Computed values

[HSE06 + spin-orbit coupling] α-copper indium diselenide: largest principal hole effective mass = 0.76 m₀, DOS effective mass m*_DOS (holes) = 0.84 m₀, effective density of states at the valence band edge at room temperature = 1.9e+19 cm⁻³ [measured: hole mass 0.71 m_e (chalcopyrite, 300 K)]